Calculated properties

Calculations on Co2GeO3 [P-1] with r2SCAN+U and HSE06 yield a highest polar LO phonon frequency of 705 cm^-1.
Calculations on CaFe2O4-type BaLa2O4 with r²SCAN yield a highest polar LO phonon frequency of 549 cm^-1.
With r2SCAN and HSE06, we obtain for BaCuPd2F8 [P-1] a highest polar LO phonon frequency of 613 cm^-1.
Calculations on Mg2ScTaO6 [R3] with r²SCAN yield a highest polar LO phonon frequency of 799 cm^-1.
Calculations on Mg2(SO3)(SO4) [P-1] with r²SCAN yield a highest polar LO phonon frequency of 1300 cm^-1.